Calculated properties

triclinic CuFe<sub>2</sub>Ti<sub>3</sub>P<sub>6</sub>O<sub>24</sub> (P1)
functional: r2SCAN+U shifted to the HSE06 gap
theoretical E<sub>onset</sub> − E<sub>g</sub>: 0.67 eV
absorption threshold for vertical transitions at α = 10 μm⁻¹: 4.58 eV
direct absorption coefficient at 589 nm: 0.00 per μm
ideal solar cell efficiency η (thickness L = 0.5 μm, direct absorption): 3.5 %

CdGaSbS (R3m), F on S's site
functional: r2SCAN+rVV10 with HSE06 band edges
(+/-) thermodynamic transition level above the valence band edge: 0.49 eV
(+/-) thermodynamic transition level below the conduction band edge: 0.42 eV

tetragonal Ag<sub>2</sub>TlRb<sub>2</sub>Br<sub>7</sub> (I4/mmm)
functional: r2SCAN+rVV10
zz component of the Rb electric-field-gradient tensor in its principal axis system: -1.01 ×10²¹ V/m²
asymmetry parameter of the electric field gradient at Rb: 0.00
modulus of the rubidium nuclear quadrupole coupling e²Qq/h: 3.26 MHz
highest-frequency Rb NQR line: 1.63 MHz
zz component of the Tl electric-field-gradient tensor in its principal axis system: -0.73 ×10²¹ V/m²
asymmetry parameter of the electric field gradient at Tl: 0.00

orthorhombic SrY<sub>2</sub>O<sub>4</sub> (strontium yttrium oxide) (Pnma)
functional: r2SCAN meta-GGA
average electron effective mass: 0.82 m0